According to vdW-DF2, Br<sub>2</sub>CdI<sub>4</sub>InRb (C2, no. 5) (remark: doubtful: it relaxed to a cell whose proportions differ from the given one's by over 8%) has a unit cell volume (18 atoms) of 804.2 Å³ and a volume per atom of 44.68 Å³.